Computed values

compound	space group	theory	remark	total spin moment [μB per formula unit]
tetragonal ScMnSi	P4/nmm, no. 129	optB88-vdW	other calculations of this phase find no net moment	2.08